Computed values

Formula; Symmetry; Case; Functional; Result
BaCaCr2O8; P-3m1; (10-12) face, O-terminated, with CrO3 beneath; r²SCAN; "filled surface-state level above Ev 0.54 eV; offset of the empty surface band minimum below the bulk CBM 0.17 eV; isotropic surface stress f (tensile positive) 0.7 N/m"
Y2Si4CN6; P21/c; (001) face, terminated by a half-occupied layer of N, with N beneath; r²SCAN; "filled surface-state level above Ev 0.50 eV; offset of the empty surface band minimum below the bulk CBM 0.69 eV; isotropic surface stress f (tensile positive) 3.2 N/m"
Ba5Ta4O15; P-3m1; (0001) surface, ending in Ba over 3 O; r²SCAN; "filled surface-state level above Ev 0.14 eV; isotropic surface stress f (tensile positive) 0.1 N/m"
Ni2GeO4; Fd-3m; (111) surface, ending in half a plane of Ni over 4 O; r²SCAN+U; "filled surface-state level above Ev 0.30 eV; offset of the empty surface band minimum below the bulk CBM 1.03 eV; isotropic surface stress f (tensile positive) -1.0 N/m"
Sr3Cu2Fe2O5S2; I4/mmm; (101) face, terminated by a half-occupied layer of Sr, with O beneath; r²SCAN; "filled surface-state level above Ev 0.31 eV; offset of the empty surface band minimum below the bulk CBM 0.24 eV; isotropic surface stress f (tensile positive) 1.0 N/m"
Ca2SiO3(OH)2; Pbca; (100) surface, ending in H over O, O (out of SiO), Si (out of SiO), Ca, O, OH and O; r²SCAN; "filled surface-state level above Ev 0.46 eV; offset of the empty surface band minimum below the bulk CBM 0.51 eV; isotropic surface stress f (tensile positive) 0.2 N/m"
KZn(BH4)Cl2; P21/m; (10-1) surface, ending in Cl over H and ZnBH2; r²SCAN; "filled surface-state level above Ev 0.44 eV; isotropic surface stress f (tensile positive) 0.2 N/m"
YSnF7; P21/c; (10-1) face, YF2-terminated, with 3 F beneath; r²SCAN; "filled surface-state level above Ev 1.25 eV; isotropic surface stress f (tensile positive) 0.2 N/m"
spinel Cu2GeO4; -; (001) face, terminated by a half-occupied layer of Cu, with 2 O beneath; r²SCAN; "filled surface-state level above Ev 0.57 eV; isotropic surface stress f (tensile positive) -1.0 N/m"
Sr2CoN2; I4/mmm; (101) face, Sr-terminated, with N beneath; r²SCAN; "filled surface-state level above Ev 0.16 eV; isotropic surface stress f (tensile positive) 0.3 N/m"
Ba3MgSb2O9; P63/mmc; (10-12) surface, ending in 2 O over half a plane of Ba4O2, O, Sb and BaO; r²SCAN; "filled surface-state level above Ev 0.72 eV; offset of the empty surface band minimum below the bulk CBM 0.12 eV; isotropic surface stress f (tensile positive) 0.7 N/m"
moganite (SiO2); C2/c; (001) surface, ending in O over Si; r²SCAN; "filled surface-state level above Ev 2.71 eV; offset of the empty surface band minimum below the bulk CBM 1.16 eV; isotropic surface stress f (tensile positive) 0.7 N/m"